Calculated properties

Ag2MnSiS3Se (space group No. 8) was studied in DFT (PBEsol), where its net magnetic moment μ equals 0.62 μB per atom.
Sc2Zr5O10Se2S (space group No. 160) was studied in r2SCAN+rVV10, where its decomposition energy ΔEd (compound minus competing phases) equals 47 meV atom⁻¹.
Within r2SCAN+U, BaCu2(TeO3)2Cl2 (space group No. 4) is found to have an occupation n_5p per Ba atom of 5.9, a Ba 5p-band center vs. VBM (occupied states) of -10.49 eV, an occupation n_3d per Cu atom of 9.2, a Cu 3d-band center vs. VBM (occupied states) of -3.29 eV, an occupation n_5s per Te atom of 1.3 and a Te 5s-band center vs. VBM (occupied states) of -8.13 eV.
Ba3CaFe2O9 (space group No. 194) was studied in r2SCAN+U, where its shear modulus G equals 57.6 GPa, its elastic modulus (E) equals 147 GPa, its Poisson ratio equals 0.28, its calculated density equals 5.68 g/cm^3, its inverse volume compressibility equals 111 GPa and its universal elastic anisotropy index equals 0.06.